r²SCAN+rVV10 predicts that melt-quenched amorphous N$_{26}$Si$_{74}$ (mass density 2.586 g cm⁻³) (remark: a learned potential made the glass) has a κ$_{min}$ (Cahill-Pohl, 300 K) of 1.2 W/m·K, a Cahill–Pohl κ$_{min}$(T → ∞) of 1.6 W/m·K, a longitudinal wave velocity of 8.46 km/s and a shear-wave velocity V$_S$ of 4.85 km/s.
a thermal average over PBEsol's bands (fitted to HSE06's) gives monoclinic ordered Ba$_{0.5}$Ca$_{0.5}$Br$_2$ (P2/c) a HSE06 conductivity effective mass of electrons of 0.372 m0.
r²SCAN+U gives orthorhombic CaV$_2$O$_5$ (Pmmn) (at 300 K) a κ$_{lat}$ of 6.4 W/m·K, a lattice contribution to thermal conductivity in the isotopically pure limit of 6.4 W/m·K, a lattice contribution to the thermal conductivity with 100 nm grains of 5.0 W/m·K, a lattice thermal diffusivity of 2.6 mm²/s, a constant-volume heat capacity of 2.44 MJ/(m³ K) and a C$_v$-weighted anharmonic phonon linewidth as % of frequency of 1.6.
HSE06+SOC gives electron carriers in orthorhombic TaNiB$_2$ (Pnma) a thermoelectric power at 900 K and a carrier density of 1e+18 cm⁻³ of 11 uV/K, a thermoelectric power at 900 K and a carrier density of 1e+19 cm⁻³ of 11 uV/K, a thermoelectric power at 900 K and a carrier density of 1e+20 cm⁻³ of 10 uV/K and a thermoelectric power at 900 K and a carrier density of 1e+21 cm⁻³ of 7 uV/K.
r2SCAN meta-GGA gives tetragonal MgPt$_6$Sb (P4/mmm) a nearest-neighbour bond length d(Mg–Pt) of 2.78 Å, a shortest Pt–Pt bond length of 2.78 Å and a nearest-neighbour bond length d(Pt–Sb) of 2.81 Å.
r2SCAN meta-GGA predicts that Na2ZnP2O7 (P42/mnm) has a m* of holes parallel to the (001) plane of 4.2 m0 and a hole eff. mass (c direction) of 1.7 m0.
r2SCAN meta-GGA predicts that orthorhombic PtCuAu (Cmcm) has an ε$_2$ at 3 eV excluding the intraband (Drude) term of 10 and an ε$_2$ at 5 eV excluding the intraband (Drude) term of 5.6.
r2SCAN meta-GGA gives tetragonal CuZn$_2$AlS$_4$ (I-42m) (at 600 K) a κ$_{lat}$ of 5.3 W/m·K, a lattice contribution to thermal conductivity in the isotopically pure limit of 5.3 W/m·K, a lattice contribution to the thermal conductivity with 100 nm grains of 2.5 W/m·K, a lattice thermal diffusivity of 2.5 mm²/s, a constant-volume heat capacity of 2.11 MJ/(m³ K) and a C$_v$-weighted anharmonic phonon linewidth as % of frequency of 5.3.